First-principles data

Within r2SCAN+rVV10 and r2SCAN, zinc-blende InAs (F-43m) is found to have a Raman shift of the strongest line of 214 1/cm.

Within r2SCAN, ordered RuSb0.5As1.5 (Pm) is found to have a Raman shift of the strongest line of 225 1/cm, a % of total integrated Raman intensity in the dominant peak of 21, an absolute Raman efficiency of the dominant peak of 3200 ×10⁻⁹ per cm per sr, a total Raman scattering efficiency S of 15000 ×10⁻⁹ per cm per sr and an average electronic dielectric constant of 20.89.

Ag3TaSe2S2 (Cmm2) was studied in r2SCAN+rVV10 and r2SCAN, where its Raman shift of the strongest line equals 241 1/cm, its % of total integrated Raman intensity in the dominant peak equals 17, its absolute Raman efficiency of the dominant peak equals 390 ×10⁻⁹ per cm per sr, its total Raman scattering efficiency S equals 2400 ×10⁻⁹ per cm per sr and its average electronic dielectric constant equals 4.89.

Within r2SCAN, ZrNiGe half-Heusler is found to have a Raman shift of the strongest line of 249 1/cm, a % of total integrated Raman intensity in the dominant peak of 89, an absolute Raman efficiency of the dominant peak of 3900 ×10⁻⁹ per cm per sr, a total Raman scattering efficiency S of 4400 ×10⁻⁹ per cm per sr and an average electronic dielectric constant of 18.42.

ordered In0.5Al0.5Sb (R3m) was studied in r2SCAN+rVV10 and r2SCAN, where its Raman shift of the strongest line equals 186 1/cm, its % of total integrated Raman intensity in the dominant peak equals 28, its absolute Raman efficiency of the dominant peak equals 2700 ×10⁻⁹ per cm per sr, its total Raman scattering efficiency S equals 9500 ×10⁻⁹ per cm per sr and its average electronic dielectric constant equals 12.01.

Within r2SCAN, LuY3O6 (C2) is found to have a Raman shift of the strongest line of 382 1/cm, a % of total integrated Raman intensity in the dominant peak of 23, an absolute Raman efficiency of the dominant peak of 43 ×10⁻⁹ per cm per sr, a total Raman scattering efficiency S of 190 ×10⁻⁹ per cm per sr and an average electronic dielectric constant of 3.78.

Mg4B6O12S (I-43m) was studied in r2SCAN, where its Raman shift of the strongest line equals 375 1/cm, its % of total integrated Raman intensity in the dominant peak equals 23, its absolute Raman efficiency of the dominant peak equals 3.6 ×10⁻⁹ per cm per sr, its total Raman scattering efficiency S equals 15 ×10⁻⁹ per cm per sr and its average electronic dielectric constant equals 2.84.

Cu2WO4 (P-1) was studied in r2SCAN, where its Raman shift of the strongest line equals 928 1/cm, its % of total integrated Raman intensity in the dominant peak equals 38, its absolute Raman efficiency of the dominant peak equals 7600 ×10⁻⁹ per cm per sr, its total Raman scattering efficiency S equals 20000 ×10⁻⁹ per cm per sr and its average electronic dielectric constant equals 6.47.

Ag4P2S7 (C2/c) was studied in r2SCAN, where its Raman shift of the strongest line equals 384 1/cm, its % of total integrated Raman intensity in the dominant peak equals 37, its absolute Raman efficiency of the dominant peak equals 2500 ×10⁻⁹ per cm per sr, its total Raman scattering efficiency S equals 6700 ×10⁻⁹ per cm per sr and its average electronic dielectric constant equals 6.17.

CaAg2SiSe4 (I222) was studied in r2SCAN+rVV10 and r2SCAN, where its Raman shift of the strongest line equals 222 1/cm, its % of total integrated Raman intensity in the dominant peak equals 50, its absolute Raman efficiency of the dominant peak equals 2900 ×10⁻⁹ per cm per sr, its total Raman scattering efficiency S equals 5900 ×10⁻⁹ per cm per sr and its average electronic dielectric constant equals 7.08.

Na2GeTeO6 (P-31c) was studied in r2SCAN, where its Raman shift of the strongest line equals 702 1/cm, its % of total integrated Raman intensity in the dominant peak equals 80, its absolute Raman efficiency of the dominant peak equals 280 ×10⁻⁹ per cm per sr, its total Raman scattering efficiency S equals 350 ×10⁻⁹ per cm per sr and its average electronic dielectric constant equals 3.08.

MgIn2GeO6 (R3) was studied in r2SCAN, where its Raman shift of the strongest line equals 206 1/cm, its % of total integrated Raman intensity in the dominant peak equals 24, its absolute Raman efficiency of the dominant peak equals 47 ×10⁻⁹ per cm per sr, its total Raman scattering efficiency S equals 200 ×10⁻⁹ per cm per sr and its average electronic dielectric constant equals 3.97.

Within r2SCAN+rVV10 and r2SCAN, GeAsSe (Pnna) is found to have a Raman shift of the strongest line of 193 1/cm, a % of total integrated Raman intensity in the dominant peak of 54, an absolute Raman efficiency of the dominant peak of 14000 ×10⁻⁹ per cm per sr, a total Raman scattering efficiency S of 26000 ×10⁻⁹ per cm per sr and an average electronic dielectric constant of 8.71.

lithium tetrafluoroantimonate (LiSbF4) (P213) was studied in r2SCAN, where its Raman shift of the strongest line equals 568 1/cm, its % of total integrated Raman intensity in the dominant peak equals 36, its absolute Raman efficiency of the dominant peak equals 79 ×10⁻⁹ per cm per sr, its total Raman scattering efficiency S equals 220 ×10⁻⁹ per cm per sr and its average electronic dielectric constant equals 2.55.

CaMgSi2P4 (I-4) was studied in r2SCAN, where its Raman shift of the strongest line equals 316 1/cm, its % of total integrated Raman intensity in the dominant peak equals 22, its absolute Raman efficiency of the dominant peak equals 340 ×10⁻⁹ per cm per sr, its total Raman scattering efficiency S equals 1600 ×10⁻⁹ per cm per sr and its average electronic dielectric constant equals 8.50.

Te2SO7 (Pmn21) was studied in r2SCAN+rVV10 and r2SCAN, where its Raman shift of the strongest line equals 433 1/cm, its % of total integrated Raman intensity in the dominant peak equals 13, its absolute Raman efficiency of the dominant peak equals 320 ×10⁻⁹ per cm per sr, its total Raman scattering efficiency S equals 2400 ×10⁻⁹ per cm per sr and its average electronic dielectric constant equals 4.10.